First-principles data

Task: estimate the r2SCAN meta-GGA result for ScHfTi2N4 (P2/m).
Answer: average volume per atom 10.5 Å3/atom

Task: estimate the r2SCAN+rVV10 result for C<sub>8</sub>H<sub>8</sub>S<sub>4</sub> (P2<sub>1</sub>/c, No. 14).
Answer: ΔE<sub>hull</sub> 143 meV atom⁻¹, cohesive energy of the solid 4.62 eV per atom and theoretical density 1.64 g cm⁻³